Computed values

Task: estimate the DFT (r2SCAN) result for MgScSi (#62).
Answer: formation energy relative to the convex hull 81 meV/atom, cohesive energy of the solid 3.98 eV per atom, density of states at the Fermi energy 0.54 per eV per atom, bare Sommerfeld coefficient 3.78 mJ/(mol K²) and volumetric mass density 2.83 g/cm^3

Task: estimate the DFT (r2SCAN) result for InPtPdSr (#160).
Answer: formation energy relative to the convex hull 62 meV/atom, cohesive energy of the solid 4.25 eV per atom, density of states at the Fermi energy 0.42 per eV per atom, bare Sommerfeld coefficient 4.00 mJ/(mol K²), volumetric mass density 8.73 g/cm^3 and formation energy E$_f$ calculated with spin–orbit coupling (SOC) -0.731 eV per atom

Task: estimate the r2SCAN+U result for barysilite MnPb$_8$Si$_6$O$_{21}$.
Answer: constant-volume heat capacity at 50 K 191 J/(mol K), constant-volume heat capacity at 100 K 349 J/(mol K), constant-volume heat capacity at 200 K 544 J/(mol K), constant-volume heat capacity at 298 K 659 J/(mol K), constant-volume heat capacity at 600 K 810 J/(mol K) and constant-volume heat capacity at 1000 K 864 J/(mol K)

Task: estimate the DFT (r2SCAN) result for Sn$_2$Ag$_5$ (#15).
Answer: formation energy relative to the convex hull 62 meV/atom, cohesive energy of the solid 2.92 eV per atom, density of states at the Fermi energy 0.28 per eV per atom, bare Sommerfeld coefficient 4.69 mJ/(mol K²), volumetric mass density 9.52 g/cm^3 and formation energy E$_f$ calculated with spin–orbit coupling (SOC) 0.065 eV per atom

Task: estimate the DFT (r2SCAN) result for Cu$_5$Si$_2$S$_7$ (#5).
Answer: formation energy relative to the convex hull 0.0 meV/atom, cohesive energy of the solid 4.09 eV per atom, density of states at the Fermi energy 0.52 per eV per atom, bare Sommerfeld coefficient 17.4 mJ/(mol K²) and volumetric mass density 4.07 g/cm^3
In the lab, Cu5Si2S7 (monoclinic) shows a density of 4.1 g/cm³.

Task: estimate the DFT (r2SCAN) result for PtPdRh$_6$ (#12).
Answer: formation energy relative to the convex hull 39 meV/atom, cohesive energy of the solid 5.28 eV per atom, density of states at the Fermi energy 1.38 per eV per atom, bare Sommerfeld coefficient 26.00 mJ/(mol K²), volumetric mass density 13.58 g/cm^3 and formation energy E$_f$ calculated with spin–orbit coupling (SOC) 0.022 eV per atom

Q: What does DFT (r2SCAN) give for Lu$_3$GdS$_6$ (#11)?
A: The 50 K vibrational entropy is 36 J/(mol K), the 100 K vibrational entropy is 107 J/(mol K), the 200 K vibrational entropy is 232 J/(mol K), the 298 K vibrational entropy is 321 J/(mol K), the 600 K vibrational entropy is 488 J/(mol K) and the 1000 K vibrational entropy is 614 J/(mol K).

Q: What does DFT (r2SCAN) give for AuBaGe (#198)?
A: The formation energy relative to the convex hull is 32 meV/atom, the cohesive energy of the solid is 3.84 eV per atom, the density of states at the Fermi energy is 0.29 per eV per atom, the bare Sommerfeld coefficient is 2.04 mJ/(mol K²), the volumetric mass density is 8.08 g/cm^3 and the formation energy E$_f$ calculated with spin–orbit coupling (SOC) is -0.740 eV per atom.